We ran DFT (r2SCAN) on the silver nickel selenide AgNiSe3 in C2/m and found that its bulk over shear modulus is 2.99, its longitudinal sound speed is 3.96 km/s, its transverse sound speed is 1.91 km/s, its mean sound speed is 2.14 km/s, its Debye temperature is 234 K and its minimum lattice thermal conductivity is 0.58 W/(m K).

We ran r²SCAN with HSE06 band edges on interstitial H in ZnAlPSe in R3m (in the growth that favours it most) and found that its formation energy with Fermi level in mid gap is 2.29 eV.

When nitratine (sodium nitrate) is calculated with derived from HSE06, and from the study of self-trapping (r²SCAN+rVV10, with the carrier's self-interaction removed), with any spin-orbit correction, the calculated band gap, with any spin-orbit shift, less the depth of the self-trapped hole's level is 3.12 eV.

We ran DFT (r2SCAN) on intermetallic MgHf2Ag in P4mm and found that its bulk modulus is 87 GPa.

When FeCo(110) [Pm-3m] grown on magnesium aluminate (110) [Fd-3m] is calculated with r²SCAN+rVV10 (remark: this method failed a lab check: work of separation), the work of separation is 1.44 J/m².

When Na2EuIO6 in P21/c is calculated with DFT (r2SCAN), the electrons per atom (filled shells, Eu 5d) is 1.2, the band centre from the valence band top (filled shells, Eu 5d) is -3.25 eV, the electrons per atom (filled shells, Eu 4f) is 6.2, the band centre from the valence band top (filled shells, Eu 4f) is -1.03 eV, the electrons per atom (filled shells, I 5p) is 1.4 and the band centre from the valence band top (filled shells, I 5p) is -6.18 eV.

When Sc2TeSeH2 in P-6m2 is calculated with PET-OMat-S (machine-learned potential), the elastic constant C44 is 57.75 GPa, the Poisson's ratio (Hill average) is 0.200, the longitudinal speed of sound in a polycrystal is 5.344 km/s, the transverse speed of sound in a polycrystal is 3.274 km/s and the elastic Debye temperature is 432.7 K.

When LiLuTe2 in P3m1 is calculated with DFT (PBEsol), the elastic constant C13 is 18.04 GPa, the elastic constant C33 is 50.61 GPa, the elastic constant C44 is 1.84 GPa and the Poisson's ratio (Hill average) is 0.376.

When the (100) surface plane of rubidium manganese hydride Rb3MnH5 in I4/mcm (outermost layer Rb, subsurface 2 H) is calculated with DFT (r2SCAN), the surface energy is 0.3 J/m².

When HgCdTe2 in Pna21 is calculated with HSE06+D3, the volume is 33 Å³ per atom.

When La_Hg in mercury cadmium oxide HgCd2O3 in R-3m is calculated with hybrid DFT (HSE06) (remark: further charges may be stable), the transition level above valence band (+1/0) is 1.30 eV and the transition level below conduction band (+1/0) is 0.02 eV.

When dimolybdenum nitride (Mo2N) in Pmmn is calculated with DFT (r2SCAN), the resistivity rise at 300 K is 0.41 % per K, the resistivity at 77 K is 2.5 μΩ cm, the resistivity of 8nm wire along best of three axes at 300 K is 18 μΩ cm, the current weighted mean free path at 300 K is 5.5 nm, the Drude lifetime at 300 K is 10 fs and the electronic thermal conductivity by Wiedemann Franz at 300 K is 28 W/(m K).

We ran r²SCAN+rVV10 with HSE06 band edges on V_C in C18H32CdN6O8 in C2 (4c site (0.16, 0.72, 0.32), in equilibrium with the host's decomposition products) (remark: further charges may be stable) and found that its formation energy with Fermi level in mid gap is 0.61 eV.

When RbLi2BiBr3Cl3 in P1 (+1% (100) biaxial strain) is calculated with DFT (r2SCAN), the longest distance from Rb to its first shell of neighbours is 3.609 Å and the strain normal to the (100) plane is -0.715 %.

When the (11-20) surface plane of Ni6Si2B in P-62m (outermost layer Ni, subsurface 2 Ni) is calculated with DFT (r2SCAN), the work function is 4.9 eV.

We ran r²SCAN+rVV10 on the (103) surface plane of Ba2TeF2 in I4/mmm (outermost layer F, subsurface Ba) and found that its outer atoms move out from slab middle (F) is -0.05 Å.